Simulation summary

PET-MAD-S 1.6 (machine-learned potential) predicts that WMo (#65) has a unit cell volume of 63.46 Å³ and a number of formula units Z of 2.

rev-vdW-DF2 predicts that P (elemental phosphorus) (#164) has a unit cell volume of 38.44 Å³, a number of atoms in the cell of 2 and a volume per atom of 19.22 Å³.

DFT-r2SCAN gives Ba2Ta2O7 (#12) a conventional cell volume (22 atoms) of 436.7 Å³.

DFT-r2SCAN gives Pb3Ti2SnO9 (#8) a unit cell volume of 389.9 Å³, a number of formula units Z of 2 and a volume per atom of 13.00 Å³.

DFT (LDA) gives hexagonal hafnium diboride a unit cell volume of 28.62 Å³, a number of formula units Z of 1 and a volume per atom of 9.540 Å³.

r2SCAN+rVV10 gives Bi4Po3S3 (#160) a volume of the conventional unit cell (hexagonal axes, Z = 3) of 931.2 Å³ and a volume per atom of 31.04 Å³.

DFT-PBE gives Cd3PAs (Cmme) a unit-cell volume of 516.2 Å³ and a number of formula units Z of 4.

DFT-PBEsol gives CdSnCl6 (#148) a cell volume (hexagonal axes, 24 atoms) of 589.0 Å³.

DFT-PBEsol predicts that KFeO3 (R3) has a cell volume V (hexagonal axes, Z = 6) of 385.9 Å³.

DFT-HSE06 gives Al2Sn2O7 (#15) a unit cell volume of 568.0 Å³, a number of atoms in the cell of 44 and a volume per atom of 12.91 Å³.

DFT-r2SCAN gives NaCuNb2S4 (#160) a unit cell volume (hexagonal axes, 24 atoms) of 412.8 Å³.

DFT-r2SCAN gives TaNbMo2 (P4/mmm) a unit cell volume of 66.56 Å³, a number of formula units Z of 1 and a volume per atom of 16.64 Å³.

DFT-r2SCAN gives ScZrAl (#107) a cell volume (6 atoms) of 125.9 Å³ and a volume per atom of 20.98 Å³.

DFT-r2SCAN predicts that Ba2TaO5 (#2) has a volume of the unit cell (80 atoms) of 1299 Å³ and a volume per atom of 16.24 Å³.

DFT-PBEsol gives Au (Fm-3m) a volume of the unit cell of 68.08 Å³, a number of atoms in the cell of 4 and a volume per atom of 17.02 Å³.

DFT-r2SCAN gives CaLaCuSn (#216) a conventional cell volume (Z = 4) of 431.4 Å³.

WC gives wurtzite zinc monoselenide a unit-cell volume of 91.90 Å³ and a number of formula units Z of 2.

DFT-r2SCAN predicts that MoReB2 (#38) has a unit-cell volume of 80.96 Å³, a number of atoms in the cell of 8 and a volume per atom of 10.12 Å³.

Stillinger-Weber (force field) gives ZnHg3S4 (#215) a unit cell volume of 190.1 Å³ and a number of formula units Z of 1.

DFT-HSE06 gives In2AsPS6 (#44) a unit-cell volume (Z = 2) of 535.3 Å³.

MACE-MPA-0 (machine-learned potential) predicts that rock-salt strontium monoxide (#225) has a conventional cell volume (Z = 4) of 140.4 Å³ and a volume per atom of 17.55 Å³.

MACE-MPA-0 (machine-learned potential) gives W2Pd2AgAu (#74) a cell volume V (Z = 4) of 392.7 Å³ and a volume per atom of 16.36 Å³.

vdW-DF2 predicts that HfAu3S4 (#215) has a volume of the conventional unit cell (Z = 1) of 246.1 Å³ and a volume per atom of 30.76 Å³.

DFT-r2SCAN predicts that LiYMgWN4 (#7) has a unit cell volume (16 atoms) of 220.5 Å³.